DFT results

* RhPd in R-3m: rSCAN mean atomic volume 14.3 A^3/atom
* HgCd2S3 in Cmc21: HSE06 + SOC σ_a/τ (undoped, 900 K) 0.00029 ×10¹⁸ per Ω m s, σ_b/τ (undoped, 900 K) 0.00029 ×10¹⁸ per Ω m s, intrinsic electrical conductivity in the c direction divided by the relaxation time at 900 K 0.00031 ×10¹⁸ per Ω m s
* Sr4BiSe2 in Cmcm: r2SCAN+rVV10 computed direct band gap 0.52 eV, computed SOC-corrected band gap 0.36 eV
* GeSi2 in P3m1: WC computed E_g 0.44 eV
* ordered Cs0.5K0.5H2 in P1: DFT-r2SCAN mean Bader atomic volume of cesium 41.3 Å^3, mean Bader atomic volume of potassium 24.1 Å^3, mean Bader atomic volume of hydrogen 15.3 Å^3
* Pm-3n Nb3Sn(111) on P-3m1 Ge2Sb2Te5(0001): r2SCAN+rVV10 shortest nearest-neighbour distance across the interface 2.83 angstrom, interface dipole Δ -0.421 eV
* LaPt2In in P63/mmc: DFT-r2SCAN magnitude of C_Q(In) 311 MHz, highest NQR transition frequency for In 51.8 MHz
* AlCrNbO6 in P42nm: r2SCAN+U mean atomic volume 10.0 A^3/atom
* Hf4InC2Se in P-6m2: r2SCAN+rVV10 ΔH_f -1.12 eV/atom
* TaTiMo2Al12 in Fmmm, substitutional Ga on the Al site (next to 8 Al and 4 Mo), sublattice concentration 1/24: DFT-PBEsol average DOS within approximately ±0.4 eV of the Fermi level 0.381 states/eV per atom
* SnSi6C2Ge5 in R3m, at a pressure of 1.5 GPa: DFT-r2SCAN average DOS within approximately ±0.4 eV of the Fermi level 0.058 states/eV per atom
* Ba2GeO4 (dibarium germanate) in I4/mmm: DFT-PBEsol static relative permittivity 27.0